Calculated properties

compound, symmetry, method, remark, result
AlNbN, "P4/nmm, #129", BEEF-vdW, doubtful: the cell is unstable against strain in DFT, elastic stiffness constant C44 120.2 GPa; Poisson's ratio (Voigt–Reuss–Hill average) 0.263; polycrystalline longitudinal sound velocity 7.039 km/s; transverse sound velocity vt of the polycrystalline aggregate 3.990 km/s; Debye temperature from elastic wave velocities 570.1 K
LuCaNaH6, "P-6, #174", PET-OMat-S+D3(BJ) (machine-learned potential), -, elastic stiffness constant C44 44.08 GPa; Poisson's ratio (Voigt–Reuss–Hill average) 0.178; polycrystalline longitudinal sound velocity 4.890 km/s; transverse sound velocity vt of the polycrystalline aggregate 3.061 km/s; Debye temperature from elastic wave velocities 459.9 K
Rb2K2BeAs2, R-3m, PET-MAD-S 1.6 (machine-learned potential), -, elastic stiffness constant C44 2.89 GPa; max. Γ phonon freq. (computed cell) 794.5 cm^-1; Poisson's ratio (Voigt–Reuss–Hill average) 0.341; polycrystalline longitudinal sound velocity 3.060 km/s; transverse sound velocity vt of the polycrystalline aggregate 1.504 km/s; Debye temperature from elastic wave velocities 151.9 K
Mg4RbP2As, "P4/mmm, #123", PET-OMat-S (machine-learned potential), -, elastic stiffness constant C44 4.90 GPa; Poisson's ratio (Voigt–Reuss–Hill average) 0.268
Hg5ZnS4Te2, P3m1, Stillinger-Weber (force field), -, elastic stiffness constant C44 17.86 GPa; Poisson's ratio (Voigt–Reuss–Hill average) 0.367; polycrystalline longitudinal sound velocity 3.447 km/s; transverse sound velocity vt of the polycrystalline aggregate 1.580 km/s; Debye temperature from elastic wave velocities 178.0 K
MoLu2O6, "I-42m, #121", PET-OMat-S (machine-learned potential), -, elastic stiffness constant C44 48.98 GPa; Poisson's ratio (Voigt–Reuss–Hill average) 0.326; polycrystalline longitudinal sound velocity 5.248 km/s; transverse sound velocity vt of the polycrystalline aggregate 2.667 km/s; Debye temperature from elastic wave velocities 373.3 K
In3AgLa2, "P3m1, #156", PET-MAD-S 1.6 (machine-learned potential), -, elastic stiffness constant C44 41.79 GPa; Poisson's ratio (Voigt–Reuss–Hill average) 0.271; polycrystalline longitudinal sound velocity 3.768 km/s; transverse sound velocity vt of the polycrystalline aggregate 2.114 km/s; Debye temperature from elastic wave velocities 233.0 K
ordered Mg0.5Hg0.5Se0.75Te0.25, "R3m, #160", PBEsol, -, elastic stiffness constant C44 11.36 GPa; Poisson's ratio (Voigt–Reuss–Hill average) 0.366; polycrystalline longitudinal sound velocity 3.300 km/s; transverse sound velocity vt of the polycrystalline aggregate 1.519 km/s; Debye temperature from elastic wave velocities 165.7 K
Co4EuSb3, "P4/mmm, #123", MACE-MPA-0 (machine-learned potential), -, elastic stiffness constant C44 37.64 GPa; Poisson's ratio (Voigt–Reuss–Hill average) 0.338; polycrystalline longitudinal sound velocity 3.662 km/s; transverse sound velocity vt of the polycrystalline aggregate 1.811 km/s; Debye temperature from elastic wave velocities 227.1 K
Zn2AgPt3, "P4/mmm, #123", PET-OMAD-S (machine-learned potential), -, elastic stiffness constant C44 77.78 GPa; Poisson's ratio (Voigt–Reuss–Hill average) 0.357; polycrystalline longitudinal sound velocity 4.045 km/s; transverse sound velocity vt of the polycrystalline aggregate 1.907 km/s; Debye temperature from elastic wave velocities 261.9 K
CoPt2Fe2Mn, "P4/mmm, #123", PET-OMat-S (machine-learned potential), -, elastic stiffness constant C44 90.55 GPa; Poisson's ratio (Voigt–Reuss–Hill average) 0.332; polycrystalline longitudinal sound velocity 4.639 km/s; transverse sound velocity vt of the polycrystalline aggregate 2.327 km/s; Debye temperature from elastic wave velocities 326.6 K
CdNb2Zr, "P4_2/mmc, #131", SevenNet-l3i5 (machine-learned potential), -, elastic stiffness constant C44 25.56 GPa; max. Γ phonon freq. (computed cell) 230.7 cm^-1; Poisson's ratio (Voigt–Reuss–Hill average) 0.391